{"formula": "Ni2RuPtAl4", "sg": "#166", "xc": "r²SCAN", "E_above_hull [meV/atom]": 70, "atomisation energy per atom [eV per atom]": 5.23, "electronic density of states at the Fermi level N(EF) [per eV per atom]": 0.64, "γ_bare [mJ/(mol K²)]": 12.16, "calculated density [g/cm^3]": 8.40, "formation enthalpy with spin-orbit coupling [eV per atom]": -0.765}
{"formula": "Ca2AgSn2", "sg": "#127", "xc": "r²SCAN", "E_above_hull [meV/atom]": 95, "atomisation energy per atom [eV per atom]": 3.26, "electronic density of states at the Fermi level N(EF) [per eV per atom]": 0.33, "γ_bare [mJ/(mol K²)]": 3.90, "calculated density [g/cm^3]": 5.18, "formation enthalpy with spin-orbit coupling [eV per atom]": -0.546}
{"formula": "Y4Bi2N", "sg": "I4/mmm", "xc": "r2SCAN+rVV10", "E_above_hull [meV/atom]": 103, "atomisation energy per atom [eV per atom]": 5.04, "electronic density of states at the Fermi level N(EF) [per eV per atom]": 0.71, "γ_bare [mJ/(mol K²)]": 11.69, "calculated density [g/cm^3]": 7.41, "formation enthalpy with spin-orbit coupling [eV per atom]": -1.125}
{"formula": "SrAg3Ga3", "sg": "#11", "xc": "r²SCAN", "E_above_hull [meV/atom]": 91, "atomisation energy per atom [eV per atom]": 2.92, "electronic density of states at the Fermi level N(EF) [per eV per atom]": 0.37, "γ_bare [mJ/(mol K²)]": 6.09, "calculated density [g/cm^3]": 7.05}
{"formula": "Y6CSe5", "sg": "#12", "xc": "r²SCAN", "E_above_hull [meV/atom]": 0.0, "atomisation energy per atom [eV per atom]": 5.60, "electronic density of states at the Fermi level N(EF) [per eV per atom]": 0.40, "γ_bare [mJ/(mol K²)]": 11.4, "calculated density [g/cm^3]": 5.70}
{"formula": "Sc6MgNi5", "sg": "#65", "xc": "r²SCAN", "E_above_hull [meV/atom]": 53, "atomisation energy per atom [eV per atom]": 4.44, "electronic density of states at the Fermi level N(EF) [per eV per atom]": 0.66, "γ_bare [mJ/(mol K²)]": 18.6, "calculated density [g/cm^3]": 4.91}
{"formula": "Ta7S12", "sg": "#12", "xc": "r2SCAN+rVV10", "E_above_hull [meV/atom]": 17, "atomisation energy per atom [eV per atom]": 6.26, "electronic density of states at the Fermi level N(EF) [per eV per atom]": 0.39, "γ_bare [mJ/(mol K²)]": 17.3, "calculated density [g/cm^3]": 7.78, "formation enthalpy with spin-orbit coupling [eV per atom]": -1.239}
{"formula": "Y2CoIr3Ga4", "sg": "#115", "xc": "r²SCAN", "E_above_hull [meV/atom]": 81, "atomisation energy per atom [eV per atom]": 5.26, "electronic density of states at the Fermi level N(EF) [per eV per atom]": 0.44, "γ_bare [mJ/(mol K²)]": 10.4, "calculated density [g/cm^3]": 10.35, "formation enthalpy with spin-orbit coupling [eV per atom]": -0.674}